First-principles data

Within DFT (r2SCAN), NiPt5Cu4Ga2 (C2/m) (at 8 gigapascals) (remark: without LO-TO splitting) is found to have a top optical phonon of 258 cm-1.

Within DFT-PBEsol, La3RhSe2 (I4/mmm) (remark: without LO-TO splitting) is found to have a top optical phonon of 175 cm-1.